We ran DFT-r2SCAN on CaIn₂GaSn [No. 63] and found that its number of 5s electrons per indium atom in filled states is 1.2, its occupied In 5s band center relative to the Fermi level is -5.26 eV, its number of 5p electrons per indium atom in filled states is 2.1, its occupied In 5p band center relative to the Fermi level is -3.23 eV, its number of 4s electrons per gallium atom in filled states is 1.6 and its occupied Ga 4s band center relative to the Fermi level is -5.09 eV.

We ran HSE06 with spin–orbit coupling on holes in Mo₂Sb₂O₁₁ [No. 166] and found that its Seebeck coefficient α for a doping density of 1e+18/cm³ at room temperature is 720 uV/K, its Seebeck coefficient α for a doping density of 1e+19/cm³ at room temperature is 522 uV/K, its Seebeck coefficient α for a doping density of 1e+20/cm³ at room temperature is 330 uV/K and its Seebeck coefficient α for a doping density of 1e+21/cm³ at room temperature is 176 uV/K.

When NaH2PO4 [P21/c] is calculated with DFT-HSE06, the theoretical energy gap is 7.27 eV.

We ran DFT-r2SCAN on Hf3Rh2NiGa3 [P-62m] and found that its DOS near E_F (about ±0.2 eV) is 0.476 states/eV per atom.